Calculated properties

With PET-OMAD-S (machine-learned potential), we obtain for monoclinic Ge<sub>3</sub>Sn<sub>2</sub>S<sub>3</sub>Te<sub>2</sub> (Cm, no. 8) a unit cell volume of 481.1 Å³, a number of formula units Z of 2 and a volume per atom of 24.05 Å³.

Calculations on cubic Cd<sub>2</sub>Sb<sub>2</sub>O<sub>7</sub> (cadmium pyroantimonate) (Fd-3m, no. 227) with DFT (PBEsol) yield a unit cell volume of 1101 Å³ and a number of formula units Z of 8.

With r2SCAN+rVV10, we obtain for trigonal SbTe (P-3m1, no. 164) a unit cell volume of 387.8 Å³ and a number of atoms in the cell of 12.

Calculations on rhombohedral Ga<sub>5</sub>Bi<sub>2</sub> (R-3m, no. 166) with r2SCAN+D4 yield a unit cell volume (hexagonal axes) of 472.1 Å³ and a number of formula units Z of 3.